First-principles data

melt-quenched amorphous Si54C46 (ρ = 2.253 g/cm³) by r2SCAN+rVV10 (remark: a learned potential made the glass; this method failed its lab check; its conductivities tend to be low) -> Allen-Feldman thermal conductivity (100 K) 0.392 W/(m K), Allen-Feldman thermal conductivity (150 K) 0.600 W/(m K), Allen-Feldman thermal conductivity (200 K) 0.740 W/(m K), Allen-Feldman thermal conductivity (250 K) 0.833 W/(m K), Allen-Feldman thermal conductivity (400 K) 0.972 W/(m K), Allen-Feldman thermal conductivity (500 K) 1.01 W/(m K)
melt-quenched amorphous Ge32Si33Te35 (at.%) by r2SCAN+rVV10 (remark: a learned potential made the glass; this method failed its lab check; its conductivities tend to be low) -> Allen-Feldman thermal conductivity (100 K) 0.153 W/(m K), Allen-Feldman thermal conductivity (150 K) 0.166 W/(m K), Allen-Feldman thermal conductivity (200 K) 0.172 W/(m K), Allen-Feldman thermal conductivity (250 K) 0.175 W/(m K), Allen-Feldman thermal conductivity (400 K) 0.178 W/(m K), Allen-Feldman thermal conductivity (500 K) 0.179 W/(m K)
melt-quenched amorphous In2O3–MgO (81.8 mol% In2O3, 18.2 mol% MgO) by r2SCAN+rVV10 (remark: a learned potential made the glass; this method failed its lab check; its conductivities tend to be low) -> Allen-Feldman thermal conductivity (600 K) 0.875 W/(m K)
melt-quenched amorphous ZnO–SnO2–ZrO2–In2O3 (43.1 mol% ZnO, 31.8 mol% SnO2, 22.6 mol% ZrO2, 2.6 mol% In2O3) by r2SCAN+rVV10 (remark: a learned potential made the glass; this method failed its lab check; its conductivities tend to be low) -> Allen-Feldman thermal conductivity (100 K) 0.463 W/(m K), Allen-Feldman thermal conductivity (150 K) 0.627 W/(m K), Allen-Feldman thermal conductivity (200 K) 0.740 W/(m K), Allen-Feldman thermal conductivity (250 K) 0.819 W/(m K), Allen-Feldman thermal conductivity (400 K) 0.940 W/(m K), Allen-Feldman thermal conductivity (500 K) 0.976 W/(m K)
amorphous As5Te49Se46 by r2SCAN+rVV10 (remark: a learned potential made the glass; this method failed its lab check; its conductivities tend to be low) -> Allen-Feldman thermal conductivity (600 K) 0.138 W/(m K)
melt-quenched amorphous Si0.9Zr0.1O1.45N0.36 by r2SCAN+rVV10 (remark: a learned potential made the glass; this method failed its lab check; its conductivities tend to be low) -> Allen-Feldman thermal conductivity (600 K) 1.08 W/(m K)
melt-quenched amorphous TiO2–Nb2O5–La2O3 (69.3 mol% TiO2, 24.2 mol% Nb2O5, 6.5 mol% La2O3) by r2SCAN+rVV10 (remark: a learned potential made the glass; this method failed its lab check; its conductivities tend to be low) -> Allen-Feldman thermal conductivity (100 K) 0.431 W/(m K), Allen-Feldman thermal conductivity (150 K) 0.609 W/(m K), Allen-Feldman thermal conductivity (200 K) 0.740 W/(m K), Allen-Feldman thermal conductivity (250 K) 0.835 W/(m K), Allen-Feldman thermal conductivity (400 K) 0.994 W/(m K), Allen-Feldman thermal conductivity (500 K) 1.05 W/(m K)
melt-quenched amorphous Al0.95La0.05O0.6N0.6 by r2SCAN+rVV10 (remark: a learned potential made the glass; this method failed its lab check; its conductivities tend to be low) -> Allen-Feldman thermal conductivity (600 K) 1.73 W/(m K)
amorphous Al49Si28Hf23 oxide by r2SCAN+rVV10 (remark: a learned potential made the glass; this method failed its lab check; its conductivities tend to be low) -> Allen-Feldman thermal conductivity (100 K) 0.376 W/(m K), Allen-Feldman thermal conductivity (150 K) 0.555 W/(m K), Allen-Feldman thermal conductivity (200 K) 0.691 W/(m K), Allen-Feldman thermal conductivity (250 K) 0.793 W/(m K), Allen-Feldman thermal conductivity (400 K) 0.969 W/(m K), Allen-Feldman thermal conductivity (500 K) 1.03 W/(m K)
melt-quenched amorphous Si9As21Sb40Se30 (at.%) by r2SCAN+rVV10 (remark: a learned potential made the glass; this method failed its lab check; its conductivities tend to be low) -> Allen-Feldman thermal conductivity (100 K) 0.134 W/(m K), Allen-Feldman thermal conductivity (150 K) 0.141 W/(m K), Allen-Feldman thermal conductivity (200 K) 0.143 W/(m K), Allen-Feldman thermal conductivity (250 K) 0.145 W/(m K), Allen-Feldman thermal conductivity (400 K) 0.146 W/(m K), Allen-Feldman thermal conductivity (500 K) 0.146 W/(m K)
melt-quenched amorphous Si0.58Al0.42O1.13N0.44 by r2SCAN+rVV10 (remark: a learned potential made the glass; this method failed its lab check; its conductivities tend to be low) -> Allen-Feldman thermal conductivity (600 K) 1.48 W/(m K)
melt-quenched amorphous HfO2–Al2O3–ZrO2 (70.3 mol% HfO2, 9.9 mol% Al2O3, 19.8 mol% ZrO2) by r2SCAN+rVV10 (remark: a learned potential made the glass; this method failed its lab check; its conductivities tend to be low) -> Allen-Feldman thermal conductivity (600 K) 1.04 W/(m K)
melt-quenched amorphous C48H27Si25 (ρ = 2.115 g/cm³) by r2SCAN+rVV10 (remark: a learned potential made the glass; this method failed its lab check; its conductivities tend to be low) -> Allen-Feldman thermal conductivity (100 K) 0.334 W/(m K), Allen-Feldman thermal conductivity (150 K) 0.510 W/(m K), Allen-Feldman thermal conductivity (200 K) 0.638 W/(m K), Allen-Feldman thermal conductivity (250 K) 0.728 W/(m K), Allen-Feldman thermal conductivity (400 K) 0.873 W/(m K), Allen-Feldman thermal conductivity (500 K) 0.919 W/(m K)
melt-quenched amorphous Ag5Sb39Se56 (at.%) by r2SCAN+rVV10 (remark: a learned potential made the glass; this method failed its lab check; its conductivities tend to be low) -> Allen-Feldman thermal conductivity (100 K) 0.157 W/(m K), Allen-Feldman thermal conductivity (150 K) 0.168 W/(m K), Allen-Feldman thermal conductivity (200 K) 0.173 W/(m K), Allen-Feldman thermal conductivity (250 K) 0.175 W/(m K), Allen-Feldman thermal conductivity (400 K) 0.178 W/(m K), Allen-Feldman thermal conductivity (500 K) 0.178 W/(m K)
melt-quenched amorphous Ga20Ge44Se36 (at.%) by r2SCAN+rVV10 (remark: a learned potential made the glass; this method failed its lab check; its conductivities tend to be low) -> Allen-Feldman thermal conductivity (100 K) 0.229 W/(m K), Allen-Feldman thermal conductivity (150 K) 0.252 W/(m K), Allen-Feldman thermal conductivity (200 K) 0.262 W/(m K), Allen-Feldman thermal conductivity (250 K) 0.268 W/(m K), Allen-Feldman thermal conductivity (400 K) 0.274 W/(m K), Allen-Feldman thermal conductivity (500 K) 0.275 W/(m K)
melt-quenched amorphous Ge27Sb33Te40 (at.%) by r2SCAN+rVV10 (remark: a learned potential made the glass; this method failed its lab check; its conductivities tend to be low) -> Allen-Feldman thermal conductivity (100 K) 0.145 W/(m K), Allen-Feldman thermal conductivity (150 K) 0.150 W/(m K), Allen-Feldman thermal conductivity (200 K) 0.153 W/(m K), Allen-Feldman thermal conductivity (250 K) 0.154 W/(m K), Allen-Feldman thermal conductivity (400 K) 0.155 W/(m K), Allen-Feldman thermal conductivity (500 K) 0.155 W/(m K)
melt-quenched amorphous S40Se40As20 by r2SCAN+rVV10 (remark: a learned potential made the glass; this method failed its lab check; its conductivities tend to be low) -> Allen-Feldman thermal conductivity (600 K) 0.136 W/(m K)
melt-quenched amorphous HfO2–Al2O3–SiO2 (62.1 mol% HfO2, 24.2 mol% Al2O3, 13.7 mol% SiO2) by r2SCAN+rVV10 (remark: a learned potential made the glass; this method failed its lab check; its conductivities tend to be low) -> Allen-Feldman thermal conductivity (600 K) 0.996 W/(m K)
melt-quenched amorphous Bi2O3–SiO2–Nb2O5 (59.5 mol% Bi2O3, 27.6 mol% SiO2, 12.9 mol% Nb2O5) by r2SCAN+rVV10 (remark: a learned potential made the glass; this method failed its lab check; its conductivities tend to be low) -> Allen-Feldman thermal conductivity (600 K) 0.577 W/(m K)
melt-quenched amorphous Sb60Te40 by r2SCAN+rVV10 (remark: a learned potential made the glass; this method failed its lab check; its conductivities tend to be low) -> Allen-Feldman thermal conductivity (600 K) 0.168 W/(m K)
melt-quenched amorphous SnO2–Al2O3 (88.9 mol% SnO2, 11.1 mol% Al2O3) by r2SCAN+rVV10 (remark: a learned potential made the glass; this method failed its lab check; its conductivities tend to be low) -> Allen-Feldman thermal conductivity (100 K) 0.426 W/(m K), Allen-Feldman thermal conductivity (150 K) 0.586 W/(m K), Allen-Feldman thermal conductivity (200 K) 0.702 W/(m K), Allen-Feldman thermal conductivity (250 K) 0.786 W/(m K), Allen-Feldman thermal conductivity (400 K) 0.922 W/(m K), Allen-Feldman thermal conductivity (500 K) 0.964 W/(m K)
melt-quenched amorphous Si0.79Mg0.21O1.39N0.27 by r2SCAN+rVV10 (remark: a learned potential made the glass; this method failed its lab check; its conductivities tend to be low) -> Allen-Feldman thermal conductivity (100 K) 0.456 W/(m K), Allen-Feldman thermal conductivity (150 K) 0.662 W/(m K), Allen-Feldman thermal conductivity (200 K) 0.809 W/(m K), Allen-Feldman thermal conductivity (250 K) 0.914 W/(m K), Allen-Feldman thermal conductivity (400 K) 1.10 W/(m K), Allen-Feldman thermal conductivity (500 K) 1.16 W/(m K)
melt-quenched amorphous SnO2–WO3–In2O3 (78.9 mol% SnO2, 15.8 mol% WO3, 5.3 mol% In2O3) by r2SCAN+rVV10 (remark: a learned potential made the glass; this method failed its lab check; its conductivities tend to be low) -> Allen-Feldman thermal conductivity (600 K) 0.860 W/(m K)
amorphous Si37B33Al30 oxide by r2SCAN+rVV10 (remark: a learned potential made the glass; this method failed its lab check; its conductivities tend to be low) -> Allen-Feldman thermal conductivity (100 K) 0.393 W/(m K), Allen-Feldman thermal conductivity (150 K) 0.548 W/(m K), Allen-Feldman thermal conductivity (200 K) 0.661 W/(m K), Allen-Feldman thermal conductivity (250 K) 0.744 W/(m K), Allen-Feldman thermal conductivity (400 K) 0.895 W/(m K), Allen-Feldman thermal conductivity (500 K) 0.950 W/(m K)